Calculated properties

| formula | symmetry | method | result |
|---|---|---|---|
| SrMgIn11 | No. 12 | DFT-r2SCAN | conventional cell volume (26 atoms) 708.2 Å³; volume per atom 27.24 Å³ |
| Hf3SnSe8 | P-3m1 | r²SCAN+D3(BJ)-ATM | volume of the conventional unit cell (Z = 1) 310.9 Å³ |